formula  space group  functional  result
Al2NiMn  P4/mmm  r²SCAN  quadrupole coupling size (Ni) 4.06 MHz; highest NQR line (Ni) 2.03 MHz; field gradient Vzz (Al) 0.69 ×10²¹ V/m²; field gradient's asymmetry (Al) 1; quadrupole coupling size (Al) 2.43 MHz; highest NQR line (Al) 0.644 MHz
Bi2PdMg2  Ibam  r²SCAN  quadrupole coupling size (Pd) 51.3 MHz; highest NQR line (Pd) 13.9 MHz; field gradient Vzz (Bi) -23.4 ×10²¹ V/m²; field gradient's asymmetry (Bi) 0.04; quadrupole coupling size (Bi) 239 MHz; highest NQR line (Bi) 39.8 MHz
BaCo2Ga9  P6/mmm  r²SCAN  quadrupole coupling size (Co) 18.2 MHz; highest NQR line (Co) 3.90 MHz
RbRuBrCl6  P1  r²SCAN+rVV10  quadrupole coupling size (Ru) 149 MHz; highest NQR line (Ru) 44.5 MHz; field gradient Vzz (Br) 118 ×10²¹ V/m²; field gradient's asymmetry (Br) 0.05; quadrupole coupling size (Br) 880 MHz; highest NQR line (Br) 440 MHz
BiPb2LiTe4  P2/m  r²SCAN+rVV10  quadrupole coupling size (Bi) 127 MHz; highest NQR line (Bi) 21.1 MHz
Pt3TiSc2  Immm  r²SCAN  quadrupole coupling size (Ti) 14.5 MHz; highest NQR line (Ti) 3.09 MHz
Hf2NbGe  P4/mmm  r²SCAN  quadrupole coupling size (Nb) 72.4 MHz; highest NQR line (Nb) 12.1 MHz; field gradient Vzz (Ge) 1.14 ×10²¹ V/m²; field gradient's asymmetry (Ge) 0.00; quadrupole coupling size (Ge) 5.39 MHz; highest NQR line (Ge) 0.899 MHz
VBe3KF9  P-6c2  r²SCAN+U  quadrupole coupling size (Be) 0.269 MHz; highest NQR line (Be) 0.147 MHz; field gradient Vzz (V) 0.149 ×10²¹ V/m²; field gradient's asymmetry (V) 0.00; quadrupole coupling size (V) 0.187 MHz; highest NQR line (V) 0.040 MHz
Ba2Au4In3Ga  P-4m2  r²SCAN  quadrupole coupling size (Ga) 6.63 MHz; highest NQR line (Ga) 3.31 MHz
PdBiTe  Pmn2_1  r²SCAN+rVV10  quadrupole coupling size (Pd) 31.7 MHz; highest NQR line (Pd) 9.09 MHz; field gradient Vzz (Te) -15.0 ×10²¹ V/m²; field gradient's asymmetry (Te) 0.86
K3LiZn2H8  P-3m1  r²SCAN  quadrupole coupling size (Zn) 11.9 MHz; highest NQR line (Zn) 3.58 MHz
Ti4CuO2  Cmcm  r²SCAN  quadrupole coupling size (O) 1.05 MHz; highest NQR line (O) 0.307 MHz
K2NaYCl6  P21/c  r²SCAN+rVV10  quadrupole coupling size (Na) 0.396 MHz; highest NQR line (Na) 0.228 MHz; field gradient Vzz (Y) 0.66 ×10²¹ V/m²; field gradient's asymmetry (Y) 0.93
NaIBr4  C2/c  r²SCAN+rVV10  quadrupole coupling size (I) 2642 MHz; highest NQR line (I) 793 MHz
ZnSr2Ba8  Immm  r²SCAN  quadrupole coupling size (Zn) 12.3 MHz; highest NQR line (Zn) 3.40 MHz
ZnScTe  R-3m  r²SCAN+rVV10  quadrupole coupling size (Sc) 9.08 MHz; highest NQR line (Sc) 1.94 MHz; field gradient Vzz (Te) 20.9 ×10²¹ V/m²; field gradient's asymmetry (Te) 0.00
Mn4Co2CaO12  C2  r²SCAN+U+rVV10  quadrupole coupling size (Co) 27.5 MHz; highest NQR line (Co) 5.65 MHz
LaCrP2O8  P-3  r²SCAN+U  quadrupole coupling size (Cr) 5.01 MHz; highest NQR line (Cr) 2.51 MHz; field gradient Vzz (P) -0.74 ×10²¹ V/m²; field gradient's asymmetry (P) 0.00
ReK2N3  Cmcm  r²SCAN  quadrupole coupling size (Re) 431 MHz; highest NQR line (Re) 116 MHz
Tl3BrCl2  Immm  r²SCAN+rVV10  quadrupole coupling size (Cl) 0.419 MHz; highest NQR line (Cl) 0.224 MHz
GaIn2Y5  Pbam  r²SCAN  quadrupole coupling size (Ga) 21.8 MHz; highest NQR line (Ga) 11.4 MHz
Sc2Co2Sn  C2/c  r²SCAN  quadrupole coupling size (Co) 25.9 MHz; highest NQR line (Co) 5.08 MHz; field gradient Vzz (Sn) -10.5 ×10²¹ V/m²; field gradient's asymmetry (Sn) 0.24
Sr2CaPt  Pnma  r²SCAN  quadrupole coupling size (Ca) 3.61 MHz; highest NQR line (Ca) 0.769 MHz
Sn2Nb3Ti3  R32  r²SCAN  quadrupole coupling size (Nb) 58.3 MHz; highest NQR line (Nb) 9.72 MHz; field gradient Vzz (Sn) 0.16 ×10²¹ V/m²; field gradient's asymmetry (Sn) 0.00
LiVO(AsO4) (lithium vanadyl arsenate)  Pnma  r²SCAN+U  quadrupole coupling size (V) 9.27 MHz; highest NQR line (V) 1.97 MHz; field gradient Vzz (As) 1.64 ×10²¹ V/m²; field gradient's asymmetry (As) 0.21; quadrupole coupling size (As) 12.4 MHz; highest NQR line (As) 6.23 MHz
KRbTe  Pnma  r²SCAN+rVV10  quadrupole coupling size (K) 1.30 MHz; highest NQR line (K) 0.690 MHz; field gradient Vzz (Te) 1.45 ×10²¹ V/m²; field gradient's asymmetry (Te) 0.10
Sn2V3Ta3  R32  r²SCAN  quadrupole coupling size (V) 3.80 MHz; highest NQR line (V) 0.808 MHz; field gradient Vzz (Sn) 1.06 ×10²¹ V/m²; field gradient's asymmetry (Sn) 0.31
Ag(C8H6ON4S)(PF6)  Cm  r²SCAN+rVV10  quadrupole coupling size (O) 9.92 MHz; highest NQR line (O) 2.97 MHz; field gradient Vzz (S) -18.4 ×10²¹ V/m²; field gradient's asymmetry (S) 0.29; quadrupole coupling size (S) 30.9 MHz; highest NQR line (S) 15.7 MHz